Simulation summary

At the r2SCAN+rVV10 level, a rhombohedral CaCO3(10-14)/rhombohedral Y6WO12(10-11) junction shows an ideal work of separation of 1.56 J/m², a shortest interatomic distance across the interface of 2.22 Å and an interface dipole (ID) of -0.407 eV. At the r2SCAN+rVV10 level, Mo(110)/NiSi(011) (MnP type) (remark: this method failed its lab check) shows an ideal work of separation of 3.90 J/m², an adhesion energy W_ad (capped at twice the metal's surface energy) of 3.90 J/m² and a wetting angle of 81 °. At the r2SCAN+rVV10 level, P42/mnm RuO2(101) on R-3m Ti5Al2C3(0001) shows an ideal work of separation of 5.61 J/m², a shortest interatomic distance across the interface of 1.91 Å and a contact potential difference V_CPD of 0.474 eV. According to r2SCAN+rVV10, a cubic Si(110)/orthorhombic perovskite YScO3(100) junction has an ideal work of separation of 1.54 J/m², a shortest interatomic distance across the interface of 1.75 Å and an interface dipole (ID) of 2.81 eV.